Calculated properties

Task: estimate the PBEsol+DMFT result for Ti3AlO (titanium aluminum oxide) (Cmcm).
Answer: Sommerfeld coefficient 10.015 mJ/(mol K²)

Q: What does PBEsol+DMFT give for Ir3NiCu2 intermetallic (P4mm)?
A: The Sommerfeld coefficient is 16.194 mJ/(mol K²).

Q: What does PBEsol+DMFT give for L12 Pd3Ti (Pm-3m)?
A: The Sommerfeld coefficient is 3.912 mJ/(mol K²).

Q: What does PBEsol+DMFT give for Nb2Te (niobium telluride) (P4/nmm)?
A: The Sommerfeld coefficient is 6.498 mJ/(mol K²).

Q: What does PBEsol+DMFT give for Ni3Ga intermetallic (Pm-3m)?
A: The Sommerfeld coefficient is 23.488 mJ/(mol K²).
In the lab, it shows a Sommerfeld coefficient of 24 mJ/(mol K²) (Cu3Au type).

Task: estimate the PBEsol+DMFT result for ZrNb2N (zirconium niobium nitride) (P4/nmm).
Answer: Sommerfeld coefficient 5.700 mJ/(mol K²)

Task: estimate the PBEsol+DMFT result for Zr6IrCo intermetallic (I4/mmm).
Answer: Sommerfeld coefficient 46.088 mJ/(mol K²)

Task: estimate the PBEsol+DMFT result for InMnP (indium manganese phosphide) (P4/nmm) (in the MgMnP lattice).
Answer: Sommerfeld coefficient 18.225 mJ/(mol K²)